First-principles data

r²SCAN with HSE06 band edges predicts that an Ag-site vacancy in AgNa₃O₂ (Ibam) (under the most favorable growth conditions for the defect) (remark: further charges may be stable) has a formation energy with the Fermi level at midgap of 0.70 eV. r²SCAN+U and HSE06 gives La2Mn2O7 (Fd-3m) a low-frequency dielectric constant of 23.7. DFT (PBEsol) predicts that Sr₃N₂ (C2/m) (uniaxial strain ε = -3% along [100]) has an electron effective mass of 0.23 m₀. r²SCAN+U gives ULi₂F₅ (Pmmn) a closest Li–F contact distance of 1.86 Å and a closest U–F contact distance of 2.40 Å. HSE06 hybrid DFT predicts that F interstitial migration in corundum Al₂O₃ (1- charge state) (remark: this method missed its lab check) has an activation energy for 3D migration of 2.36 eV. CAM-B3LYP gives PbLi₂GeS₄ (I4̄2m) (r²SCAN-relaxed geometry) a calculated direct gap E_g^dir of 5.68 eV. MS0 predicts that AlInLaGe₂ (P3m1) (in the SrInAlGe₂ lattice) has a D(E) averaged from about 0.2 eV below to about 0.2 eV above E_F of 0.441 states/eV per atom. r2SCAN meta-GGA gives YPd4Sn6 (I-42m) an imaginary dielectric function ε_2 (interband only) at 0.5 eV of 80, an imaginary dielectric function ε_2 (interband only) at 0.75 eV of 57, an imaginary dielectric function ε_2 (interband only) at 1 eV of 29, an imaginary dielectric function ε_2 (interband only) at 1.25 eV of 19, an imaginary dielectric function ε_2 (interband only) at 1.5 eV of 19 and an imaginary dielectric function ε_2 (interband only) at 2 eV of 20.